Simulation summary

formula & space group & case & method & calculated E$_g$^dir [eV] \\
\hline
BTe & Fmm2 & - & rev-vdW-DF2 & 2.297 \\
K$_2$GeCl$_6$ & No. 87 & +1.5% shear, axes [100] and [001] & evGW@r2SCAN & 5.676 \\
SrHfV$_2$O$_8$ & No. 12 & -0.75% [001] uniaxial strain & BLYP+U & 3.447 \\
SnC2O4 & C2/c & - & HSE06 hybrid DFT & 3.754 \\